Computed values

- ScTe (#187): LDA volume of the conventional unit cell 47.44 Å³, number of formula units Z 1
- Cr₂MgO₇ (#205): r2SCAN unit-cell volume (Z = 4) 648.8 Å³
- Sn₂ZnPdSr (#129): MACE-MPA-0 (machine-learned potential) unit cell volume (10 atoms) 243.1 Å³, volume per atom 24.31 Å³
- BaPd3Ge (Imma): PBEsol unit cell volume (20 atoms) 423.5 Å³
- SnSc₄Mg₂Si₃ (#38): PET-OMat-S (machine-learned potential) unit-cell volume 397.9 Å³, number of atoms in the cell 20
- InScY₆N₈ (#10): HSE06 volume of the unit cell 221.5 Å³, number of atoms in the cell 16
- GeTeH₂ (#8): vdW-DF3-opt2 volume of the unit cell 196.4 Å³, number of formula units Z 2
- FeBe (Pm-3m): PBE conventional cell volume 18.38 Å³, number of formula units Z 1, volume per atom 9.190 Å³
- Pd₂HfLi (#225): HSE06 unit cell volume 257.5 Å³, number of formula units Z 4
- AgMo (#166): PBEsol conventional cell volume (hexagonal axes) 95.02 Å³, number of atoms in the cell 6, volume per atom 15.84 Å³
- CoReP (#62): r2SCAN volume of the unit cell (Z = 4) 140.6 Å³
- InGaPAs (R3m): PBE unit cell volume (hexagonal axes, 12 atoms) 301.1 Å³